{"formula": "Ba2La3Ti3NbO15", "sg": "P3c1", "xc": "G0W0@r2SCAN, with spin-orbit coupling where it matters, averaged at 300 K, over all directions", "mean electron mass by G0W0 [mₑ]": 2.969}
{"formula": "orthorhombic GaAl3N4", "sg": "Pmn21", "case": "missing nitrogen atom (v(N)), site 4b at 0.24 0.66 0.38", "xc": "HSE06", "transition level above valence band (+3/+2) [eV]": 0.73, "transition level below conduction band (+3/+2) [eV]": 4.23, "transition level above valence band (+2/+1) [eV]": 0.78, "transition level below conduction band (+2/+1) [eV]": 4.18, "transition level above valence band (+1/0) [eV]": 3.93, "transition level below conduction band (+1/0) [eV]": 1.04}
{"formula": "monoclinic Ba3Zn8Ga3", "sg": "C2/m", "xc": "r²SCAN", "nearest neighbours (Zn–Zn) [Å]": 2.55, "nearest neighbours (Zn–Ga) [Å]": 2.58, "nearest neighbours (Ba–Ga) [Å]": 3.36, "nearest neighbours (Ba–Zn) [Å]": 3.37}
{"formula": "orthorhombic Sc2TeSe2", "sg": "Immm", "case": "missing scandium atom (v(Sc))", "xc": "r2SCAN+rVV10 with HSE06 band edges", "transition level above valence band (+1/-3) [eV]": 0.23, "transition level below conduction band (+1/-3) [eV]": 1.10}
{"formula": "LaMg2Ag2In2", "sg": "R-3m", "xc": "r²SCAN", "plasma frequency [eV]": 4.69, "rms Fermi velocity [×10⁵ m/s]": 6.48, "resistivity times mean free path [×10⁻¹⁶ Ω m²]": 15.0, "lowest plasma frequency [eV]": 3.90, "highest plasma frequency [eV]": 5.05, "resistivity times mean free path along best axis [×10⁻¹⁶ Ω m²]": 13.1}
{"formula": "tetragonal Ag2TiF6", "sg": "P42/mnm", "case": "interstitial fluorine (F(i)), in the growth that favours it most", "xc": "r2SCAN with HSE06 band edges", "remark": "further charges may be stable; Its formation energy is below zero at every Fermi level, so either the crystal takes up this defect in bulk, or a competing phase that would limit it isn't listed", "formation energy with Fermi level in mid gap [eV]": -0.60}
{"formula": "(311) gamma-CuBr surface", "xc": "r2SCAN+rVV10", "remark": "may be polar", "surface energy [J/m2]": 0.3}
{"formula": "UH12C8O6", "sg": "P-1", "case": "holes", "xc": "r2SCAN + spin-orbit coupling", "highest power factor over relaxation time (300 K) [×10¹⁰ W/(m K² s)]": 11, "highest power factor over relaxation time (600 K) [×10¹⁰ W/(m K² s)]": 10, "highest power factor over relaxation time (900 K) [×10¹⁰ W/(m K² s)]": 8.9}
{"formula": "cubic Ti3Ni2Ga", "sg": "Fd-3m", "xc": "r²SCAN", "shear modulus [GPa]": 66, "Young's modulus [GPa]": 174}
{"formula": "amorphous Hf60La35Al5 oxide", "xc": "r2SCAN with HSE06's shift", "remark": "a learned potential made the glass", "computed Tauc gap [eV]": 5.475, "refractive index at 633 nm": 2.049}
{"formula": "CrB-type CaSi", "sg": "Cmcm", "xc": "r²SCAN", "rms displacement at 298 K (Ca, a) [Å]": 0.091, "rms displacement at 298 K (Ca, b) [Å]": 0.092, "rms displacement at 298 K (Ca, c) [Å]": 0.089, "rms displacement at 298 K (Si, a) [Å]": 0.092, "rms displacement at 298 K (Si, b) [Å]": 0.090, "rms displacement at 298 K (Si, c) [Å]": 0.080}
{"formula": "rhombohedral SrAg3Se3", "sg": "R-3", "xc": "r²SCAN", "lattice constant a [Å]": 7.542, "lattice constant c [Å]": 21.91}
{"formula": "monoclinic SrCa5O6", "sg": "C2/m", "case": "missing oxygen atom (v(O)), site 8j at 0.24 0.33 0.75, in the growth that favours it most", "xc": "r2SCAN with HSE06 band edges", "remark": "further charges may be stable", "formation energy with Fermi level in mid gap [eV]": -0.12}
{"formula": "monoclinic Ag2ZnSiO4", "sg": "Pc", "case": "holes", "xc": "r2SCAN + spin-orbit coupling", "remark": "The undoped crystal's own electrons and holes change the coefficient by 10 μV/K or more up to 10¹⁹ per cm³ at 900 K, and the second set's often at heavier doping and lower temperature too. Those values, of which some even have their sign reversed, hang on the gap, and on giving electrons and holes the same relaxation time. r2SCAN usually makes a gap too narrow. HSE06 gives these bands a gap of 2.18 eV; The holes are so heavy that they may hop rather than move in bands, which the calculation assumes", "highest power factor over relaxation time (300 K) [×10¹⁰ W/(m K² s)]": 14, "highest power factor over relaxation time (600 K) [×10¹⁰ W/(m K² s)]": 17, "highest power factor over relaxation time (900 K) [×10¹⁰ W/(m K² s)]": 16}
{"formula": "triclinic TlC3H2S", "sg": "P-1", "xc": "r²SCAN", "mean Bader basin volume (Tl) [Å³]": 32.2, "mean Bader basin volume (C) [Å³]": 10.9, "mean Bader basin volume (H) [Å³]": 5.7, "mean Bader basin volume (S) [Å³]": 26.8}
{"formula": "(10-10) hexagonal HfPdSi surface", "sg": "P-62m", "case": "18.9 Å film", "xc": "HISS", "work function [eV]": 4.2}
{"formula": "hexagonal Ra5Al5Pb", "sg": "P-6m2", "xc": "r²SCAN", "reflectance (450 nm) [%]": 53, "reflectance (550 nm) [%]": 55, "reflectance (633 nm) [%]": 55, "reflectance (650 nm) [%]": 55}
{"formula": "monoclinic Sr2MnTaO6", "sg": "P21/c", "xc": "r2SCAN+U", "elastic constant (C44) [GPa]": 87.5, "elastic constant (C55) [GPa]": 88.7, "elastic constant (C66) [GPa]": 76.6, "elastic constant (C15) [GPa]": -16.4, "elastic constant (C25) [GPa]": -1.2, "elastic constant (C35) [GPa]": 3.4}
{"formula": "(100) orthorhombic Zn2GeS2 surface", "sg": "Imm2", "xc": "r²SCAN", "surface energy [J/m2]": 0.7}
{"formula": "tetragonal CdZnSnSe4", "sg": "I-4", "case": "+2% biaxial strain in the (001) plane", "xc": "GGA-PBEsol", "remark": "doubtful", "mean electronic relative permittivity": 8.711, "long-wavelength refractive index (mean over directions)": 2.951}
{"formula": "CaZnOS", "sg": "P63mc", "case": "Zn vacancy, in the growth that favours it most", "xc": "r2SCAN with HSE06 band edges", "formation energy with Fermi level in mid gap [eV]": 1.82}
{"formula": "Y3Zn8", "sg": "Immm", "xc": "r²SCAN", "interband ε2 (3 eV)": 8.1, "interband ε2 (5 eV)": 8.4}
{"formula": "CaCu2GaAl", "sg": "P4/nmm", "xc": "r²SCAN", "unscreened plasma energy of free electrons [eV]": 6.14, "least unscreened plasma energy over polarisations [eV]": 5.03, "lowest plasmon [eV]": 12.89, "plasmonic quality −ε1/ε2 at 633 nm": 1.3, "sunlight absorbed by an opaque piece [%]": 23, "daylight through a 10 nm film [%]": 32}
{"formula": "rhombohedral Sc2SeS", "sg": "R3m", "xc": "r²SCAN", "shear modulus [GPa]": 62, "Young's modulus [GPa]": 153}